CsRbK2OI2 in I4mm
functional: r2SCAN+rVV10
electron density of states mass: 0.36 m_e
effective density of conduction states at 300 K: 5.5e+18 per cm³
distance to the next conduction band: 0.43 eV
hole mass: 2.6 m_e
hole density of states mass: 7.1 m_e
effective density of valence states at 300 K: 4.8e+20 per cm³